1. Li$_{3}$TbBi$_{2}$ (space group P-3m1, No. 164): r²SCAN conventional cell volume 136.3 Å³, number of formula units Z 1
2. ordered Si$_{0.375}$Ge$_{0.625}$ (space group Pm, No. 6): PBE conventional cell volume (16 atoms) 360.9 Å³, volume per atom 22.55 Å³
3. In2Ga2AlP5 (space group R3m): PBE conventional cell volume (hexagonal axes) 690.7 Å³, number of formula units Z 3, volume per atom 23.02 Å³
4. Pb$_{2}$Sn$_{2}$HgTe$_{5}$ (space group Cm, No. 8): LDA conventional cell volume 611.5 Å³, number of formula units Z 2
5. Hf$_{2}$Ti$_{2}$NbC$_{2}$N$_{3}$ (space group Imm2, No. 44): r²SCAN conventional cell volume 218.5 Å³, number of formula units Z 2
6. SnGe3O8 (space group C2/m): PET-OMat-S+D3(BJ) (machine-learned potential) conventional cell volume (24 atoms) 246.3 Å³
7. La$_{3}$YAu$_{4}$Sn$_{4}$ (space group C2/m, No. 12): r²SCAN conventional cell volume (Z = 2) 627.8 Å³
8. InAl$_{2}$N$_{3}$ (space group Cmc2$_{1}$, No. 36): PBE conventional cell volume 291.8 Å³, number of formula units Z 4